{"formula": "MgCuAuGa", "sg": "F-43m", "xc": "r2SCAN meta-GGA", "energy above hull [meV/atom]": 117, "cohesive energy [eV/atom]": 3.22, "states at Fermi level [per eV per atom]": 0.20, "unenhanced Sommerfeld coefficient [mJ/(mol K²)]": 1.92, "density [g/cm³]": 9.56, "formation energy with spin-orbit coupling [eV/atom]": -0.260}
{"formula": "LiTiO2", "sg": "I4_1/amd", "xc": "PBEsol, harmonic, at constant volume", "harmonic heat capacity at 298 K by PBEsol [J/(mol K)]": 74.0}
{"formula": "Li2BaBe4O6", "sg": "P4/ncc", "xc": "r2SCAN meta-GGA", "vibrational entropy (50 K) [J/(mol K)]": 8, "vibrational entropy (100 K) [J/(mol K)]": 32, "vibrational entropy (200 K) [J/(mol K)]": 99, "vibrational entropy (298 K) [J/(mol K)]": 169, "vibrational entropy (600 K) [J/(mol K)]": 343, "vibrational entropy (1000 K) [J/(mol K)]": 495}
{"formula": "Zr4Mo2C3P3", "sg": "C2/c", "xc": "r2SCAN meta-GGA", "energy above hull [meV/atom]": 54, "cohesive energy [eV/atom]": 6.53, "states at Fermi level [per eV per atom]": 0.29, "unenhanced Sommerfeld coefficient [mJ/(mol K²)]": 8.2, "density [g/cm³]": 6.53}
{"formula": "Mg2MnN3", "sg": "P-1", "case": "-1% uniaxial strain along [001]", "xc": "PBEsol+DMFT", "electronic heat capacity coefficient γ [mJ/(mol K²)]": 14.964}
{"formula": "α-Bi2B8O15", "xc": "r2SCAN meta-GGA", "isochoric heat capacity (50 K) [J/(mol K)]": 72, "isochoric heat capacity (100 K) [J/(mol K)]": 145, "isochoric heat capacity (200 K) [J/(mol K)]": 255, "isochoric heat capacity (298 K) [J/(mol K)]": 340, "isochoric heat capacity (600 K) [J/(mol K)]": 497, "isochoric heat capacity (1000 K) [J/(mol K)]": 568}
{"formula": "Ti3Al5", "sg": "Cmmm", "xc": "r2SCAN meta-GGA", "energy above hull [meV/atom]": 38, "cohesive energy [eV/atom]": 4.43, "states at Fermi level [per eV per atom]": 0.53, "unenhanced Sommerfeld coefficient [mJ/(mol K²)]": 10.00, "density [g/cm³]": 3.64}
{"formula": "MgPd4Sb2", "sg": "P4/mmm", "xc": "r2SCAN meta-GGA", "energy above hull [meV/atom]": 81, "cohesive energy [eV/atom]": 3.78, "states at Fermi level [per eV per atom]": 0.44, "unenhanced Sommerfeld coefficient [mJ/(mol K²)]": 7.28, "density [g/cm³]": 9.05, "formation energy with spin-orbit coupling [eV/atom]": -0.459}
{"formula": "Hf2MoFe", "sg": "Fm-3m", "xc": "PBEsol+DMFT", "electronic heat capacity coefficient γ [mJ/(mol K²)]": 13.196}
{"formula": "CaIrSn", "sg": "P4/nmm", "xc": "r2SCAN+rVV10", "energy above hull [meV/atom]": 28, "cohesive energy [eV/atom]": 5.03, "states at Fermi level [per eV per atom]": 0.46, "unenhanced Sommerfeld coefficient [mJ/(mol K²)]": 3.21, "density [g/cm³]": 8.53, "formation energy with spin-orbit coupling [eV/atom]": -0.591}
{"formula": "ScVO4", "sg": "Cmcm", "xc": "PET-OMAD-S (machine-learned potential)", "lowest optical phonon at the zone centre (negative if imaginary) [cm⁻¹]": 128.9, "mean linear thermal expansion coefficient at 300 K [10⁻⁶/K]": 5.971, "mean Grüneisen parameter at 300 K": 0.599, "heat capacity at constant pressure at 300 K [J/(mol K)]": 110.70, "entropy at 298.15 K [J/(mol K)]": 108.54, "measured": "ScVO4 (zircon, I41/amd): linear thermal expansion coefficient = 3.9 10⁻⁶/K (along a, 293 to 1473 K, high-temperature XRD)"}
{"formula": "Rh3Al4", "sg": "C2/m", "xc": "PBEsol+DMFT", "electronic heat capacity coefficient γ [mJ/(mol K²)]": 8.610}
{"formula": "NiSi2", "sg": "Fm-3m", "xc": "r2SCAN, quasi-harmonic to first order, at constant pressure, with the electrons' part, if any", "heat capacity at constant pressure at 300 K by r2SCAN [J/(mol K)]": 65.4}
{"formula": "Ti4CuNi", "sg": "P4/mmm", "xc": "PBEsol+DMFT", "electronic heat capacity coefficient γ [mJ/(mol K²)]": 11.742}
{"formula": "LiNpN2", "sg": "I4_1/amd", "xc": "r2SCAN meta-GGA", "energy above hull [meV/atom]": 3, "cohesive energy [eV/atom]": 5.15, "states at Fermi level [per eV per atom]": 0.36, "unenhanced Sommerfeld coefficient [mJ/(mol K²)]": 3.36, "density [g/cm³]": 8.68, "formation energy with spin-orbit coupling [eV/atom]": -1.314}
{"formula": "SrCaO2", "sg": "R-3m", "xc": "DFT (PBEsol)", "heat capacity at constant pressure at 300 K [J/(mol K)]": 89.08, "entropy at 298.15 K [J/(mol K)]": 95.24, "long-wavelength refractive index (mean over directions)": 1.973, "birefringence (extraordinary less ordinary index)": 0.002}
{"formula": "Ti6AuGa", "sg": "Pm-3", "xc": "r2SCAN meta-GGA", "energy above hull [meV/atom]": 0.0, "cohesive energy [eV/atom]": 4.66, "states at Fermi level [per eV per atom]": 1.00, "unenhanced Sommerfeld coefficient [mJ/(mol K²)]": 18.88, "density [g/cm³]": 7.04, "formation energy with spin-orbit coupling [eV/atom]": -0.386}
{"formula": "PdPt2B", "sg": "Imma", "xc": "r2SCAN meta-GGA", "energy above hull [meV/atom]": 45, "cohesive energy [eV/atom]": 5.62, "states at Fermi level [per eV per atom]": 0.56, "unenhanced Sommerfeld coefficient [mJ/(mol K²)]": 5.28, "density [g/cm³]": 15.57, "formation energy with spin-orbit coupling [eV/atom]": -0.183}
{"formula": "InNiBi", "sg": "F-43m", "case": "(110) surface plane, t_film = 6.7 Å", "xc": "PBEsol+DMFT", "electronic heat capacity coefficient γ [mJ/(mol K²)]": 5.322}
{"formula": "kaolinite (Al2Si2O5(OH)4)", "xc": "r2SCAN+rVV10", "isochoric heat capacity (50 K) [J/(mol K)]": 17, "isochoric heat capacity (100 K) [J/(mol K)]": 66, "isochoric heat capacity (200 K) [J/(mol K)]": 168, "isochoric heat capacity (298 K) [J/(mol K)]": 238, "isochoric heat capacity (600 K) [J/(mol K)]": 333, "isochoric heat capacity (1000 K) [J/(mol K)]": 372, "measured": "heat capacity = 246.14 J/(mol K) (kaolinite, 298 K)"}
{"formula": "ScZrPtCu", "sg": "F-43m", "xc": "r2SCAN meta-GGA", "energy above hull [meV/atom]": 66, "cohesive energy [eV/atom]": 5.53, "states at Fermi level [per eV per atom]": 0.78, "unenhanced Sommerfeld coefficient [mJ/(mol K²)]": 7.36, "density [g/cm³]": 9.25, "formation energy with spin-orbit coupling [eV/atom]": -0.708}
{"formula": "KCu2SnF8", "sg": "P-1", "xc": "r2SCAN+U", "energy above hull [meV/atom]": 98, "states at Fermi level [per eV per atom]": 0.38, "unenhanced Sommerfeld coefficient [mJ/(mol K²)]": 10.7, "density [g/cm³]": 4.05, "formation energy with spin-orbit coupling [eV/atom]": -2.299}
{"formula": "Y5AgIn4", "sg": "P4/mmm", "xc": "r2SCAN meta-GGA", "energy above hull [meV/atom]": 18, "cohesive energy [eV/atom]": 3.86, "states at Fermi level [per eV per atom]": 0.60, "unenhanced Sommerfeld coefficient [mJ/(mol K²)]": 14.2, "density [g/cm³]": 6.47}
{"formula": "Al7BN8", "sg": "Cm", "xc": "r2SCAN, quasi-harmonic to first order, at constant pressure, with the electrons' part, if any", "heat capacity at constant pressure at 300 K by r2SCAN [J/(mol K)]": 237}
{"formula": "Hf3Zr6Ti3Fe2Se4", "sg": "P31m", "case": "at a pressure of 6 GPa", "xc": "PBEsol+DMFT", "electronic heat capacity coefficient γ [mJ/(mol K²)]": 37.96}
{"formula": "CsPO2F2", "sg": "Pnma", "xc": "r2SCAN meta-GGA", "isochoric heat capacity (50 K) [J/(mol K)]": 54.6, "isochoric heat capacity (100 K) [J/(mol K)]": 72.6, "isochoric heat capacity (200 K) [J/(mol K)]": 94.8, "isochoric heat capacity (298 K) [J/(mol K)]": 110.4, "isochoric heat capacity (600 K) [J/(mol K)]": 133.2, "isochoric heat capacity (1000 K) [J/(mol K)]": 142.8}
{"formula": "Na3DyCl6", "sg": "P2_1/c", "xc": "r2SCAN+rVV10", "isochoric heat capacity (50 K) [J/(mol K)]": 95, "isochoric heat capacity (100 K) [J/(mol K)]": 174, "isochoric heat capacity (200 K) [J/(mol K)]": 225, "isochoric heat capacity (298 K) [J/(mol K)]": 238, "isochoric heat capacity (600 K) [J/(mol K)]": 246, "isochoric heat capacity (1000 K) [J/(mol K)]": 248}
{"formula": "BaAu2SnSe3S", "sg": "P1", "xc": "r2SCAN+rVV10", "isochoric heat capacity (50 K) [J/(mol K)]": 97.6, "isochoric heat capacity (100 K) [J/(mol K)]": 148.0, "isochoric heat capacity (200 K) [J/(mol K)]": 181.6, "isochoric heat capacity (298 K) [J/(mol K)]": 191.2, "isochoric heat capacity (600 K) [J/(mol K)]": 197.6, "isochoric heat capacity (1000 K) [J/(mol K)]": 198.4}
{"formula": "Y(BH4)3", "sg": "Fm-3c", "xc": "r2SCAN meta-GGA", "isochoric heat capacity (50 K) [J/(mol K)]": 19, "isochoric heat capacity (100 K) [J/(mol K)]": 56, "isochoric heat capacity (200 K) [J/(mol K)]": 109, "isochoric heat capacity (298 K) [J/(mol K)]": 149, "isochoric heat capacity (600 K) [J/(mol K)]": 238, "isochoric heat capacity (1000 K) [J/(mol K)]": 309}
{"formula": "Eu2Pb", "sg": "Pnma", "xc": "r2SCAN meta-GGA", "energy above hull [meV/atom]": 0.0, "cohesive energy [eV/atom]": 3.08, "states at Fermi level [per eV per atom]": 0.12, "unenhanced Sommerfeld coefficient [mJ/(mol K²)]": 0.84, "density [g/cm³]": 8.29, "formation energy with spin-orbit coupling [eV/atom]": -0.703}
{"formula": "Pb2MgIrO6", "sg": "P2_1/c", "xc": "r2SCAN meta-GGA", "energy above hull [meV/atom]": 45, "cohesive energy [eV/atom]": 4.59, "states at Fermi level [per eV per atom]": 0.06, "unenhanced Sommerfeld coefficient [mJ/(mol K²)]": 1.4, "density [g/cm³]": 9.68, "formation energy with spin-orbit coupling [eV/atom]": -1.377}
{"formula": "Co4Ni4Ir", "sg": "I4/mmm", "xc": "r2SCAN meta-GGA", "energy above hull [meV/atom]": 26, "cohesive energy [eV/atom]": 4.96, "states at Fermi level [per eV per atom]": 1.01, "unenhanced Sommerfeld coefficient [mJ/(mol K²)]": 21.42, "density [g/cm³]": 11.01, "formation energy with spin-orbit coupling [eV/atom]": 0.002}